DFT results

formula  symmetry  method  electron effective mass [mₑ]
Tl4WF7  C2/m  r2SCAN+U  0.82